Calculations on Ir$_5$Si$_3$ (iridium silicide) (R$\bar{3}$m) with r2SCAN meta-GGA yield a logarithmic mean energy of the phonons that couple in r2SCAN of 15.1 meV and a product of λ and the phonons' mean square energy in r2SCAN of 136 meV².